{"formula": "barium metaniobate", "sg": "Pbam", "xc": "PET-OMat-S+D3(BJ) (machine-learned potential)", "bulk elastic modulus [GPa]": 117}
{"formula": "Dy3Ni2Ga3", "sg": "Cmcm", "xc": "r²SCAN", "bulk elastic modulus [GPa]": 90}
{"formula": "Nb5Sn", "sg": "P-3m1", "xc": "r²SCAN", "bulk elastic modulus [GPa]": 170}
{"formula": "VPt9In2", "sg": "P4/mmm", "xc": "r²SCAN", "bulk elastic modulus [GPa]": 229}
{"formula": "SrIr3O6", "sg": "C2/m", "xc": "r²SCAN", "bulk elastic modulus [GPa]": 108}
{"formula": "ZnV3O8", "sg": "Iba2", "xc": "r2SCAN+U", "bulk elastic modulus [GPa]": 121}
{"formula": "Sr4Se3S", "sg": "Pm-3m", "xc": "r2SCAN+rVV10", "bulk elastic modulus [GPa]": 48}
{"formula": "Mg2Se3O8", "sg": "C2/c", "xc": "r²SCAN", "bulk elastic modulus [GPa]": 42}
{"formula": "CdHgZn5Se7", "sg": "R3m", "xc": "MACE-MPA-0+D3(BJ) (machine-learned potential)", "bulk elastic modulus [GPa]": 58}
{"formula": "Ag2Fe2SeTe3", "sg": "C2", "xc": "MACE-MPA-0 (machine-learned potential)", "remark": "not the ground state", "bulk elastic modulus [GPa]": 41}
{"formula": "Ca4Zn2Ni3Ru", "sg": "Cm", "xc": "GGA-PBEsol", "bulk elastic modulus [GPa]": 71}
{"formula": "Cd2Hg2ZnSe5", "sg": "R3m", "xc": "Stillinger-Weber (force field)", "bulk elastic modulus [GPa]": 55}